DFT results

r²SCAN run on Cd2TeSe [P-4m2] finished: band edge's slope at 300 K (valence edge at a fixed lattice) = 0.18 meV/K, band edge's zero point shift (valence edge at a fixed lattice) = 25 meV, band edge's shift at 300 K (valence edge at a fixed lattice) = 67 meV
revTPSS run on CoAl2 [Fd-3m] finished: magnetic moment = 0.00 μB per atom
r²SCAN run on GaPd4La2Ge3 [P-4m2, #115] finished: states at the Fermi level per eV per atom of its element (Ge 4p) = 0.54
r2SCAN+rVV10 with HSE06 band edges run on P4/nmm CaHBr(001) on F-43m BP(110) finished: valence offset (film less substrate) = -1.39 eV, conduction offset (film less substrate) = 1.82 eV
r²SCAN run on Cs2Cu3HfF12 [R-3m] finished: shear modulus = 19.5 GPa, Young's modulus = 50.3 GPa, Poisson ratio = 0.29, density = 4.75 g/cm³, hydrostatic bulk modulus = 38.5 GPa, universal anisotropy index = 0.46
r2SCAN+rVV10 run on a-La0.79Zr0.21O1.605 (remark: a learned potential made the glass; this method failed its lab check; its conductivities tend to be low) finished: Allen-Feldman thermal conductivity at 300 K = 0.740 W/(m K), thermal diffusivity at 300 K = 0.349 mm²/s
r2SCAN with spin–orbit coupling run on trigonal SrGe2, hole-type charge carriers (remark: The undoped crystal's own electrons and holes change the coefficient by 10 μV/K or more up to 10²⁰ per cm³ at 300 K, up to 10²⁰ at 600 K and up to 10²⁰ at 900 K, and the second set's often at heavier doping and lower temperature too. Those values, of which some even have their sign reversed, hang on the overlap, and on giving electrons and holes the same relaxation time. r2SCAN can close a real gap. HSE06 gives these bands no gap) finished: highest power factor over relaxation time (300 K) = 1.0 ×10¹⁰ W/(m K² s), highest power factor over relaxation time (600 K) = 3.3 ×10¹⁰ W/(m K² s), highest power factor over relaxation time (900 K) = 7.4 ×10¹⁰ W/(m K² s)
r2SCAN with HSE06 band edges run on CuY3GeSe7 [P63, #173], N on the Se site (N_Se), 6c site (0.09, 0.57, 0.75), most favorable growth conditions for this defect (remark: further charges may be stable) finished: formation energy with Fermi level at valence band top (charge +3) = 3.13 eV, formation energy with Fermi level at valence band top (charge +1) = 4.00 eV, formation energy with Fermi level at valence band top (charge 0) = 3.04 eV, formation energy with Fermi level at valence band top (charge -1) = 3.33 eV
r²SCAN run on Ni3PtCo2 [P3m1, #156], -3.6% (0001) biaxial strain finished: computed band gap = 0.00 eV
r²SCAN run on Hg4Te3S [I-42m] finished: density = 7.67 g/cm³, energy above competing phases = 22 meV/atom, cohesive energy = 1.64 eV/atom, states at Fermi level = 0.01 per eV per atom
HSE run on BiIn [P4/nmm, #129], Re on the In site (Re_In), 6.25% Re doping finished: density of states within about 0.4 eV of the Fermi level = 0.368 states/eV per atom
r2SCAN+rVV10 and r2SCAN run on Sr2AlGeP [P21/m] finished: strongest infrared line = 287 cm-1, strongest infrared line's intensity = 862 km/mol, total infrared intensity = 2540 km/mol, highest polar longitudinal frequency = 482 cm-1